DFT results

Rb3Mn2I2Cl5 (I4/mmm, tetragonal)
functional: r2SCAN+U+rVV10
energy above hull: 0.0 meV/atom
density: 3.68 g/cm³
formation energy with spin-orbit coupling: -1.806 eV/atom